MnP-type IrSi / HSEsol+SOC / computed band gap Eg 0.00 eV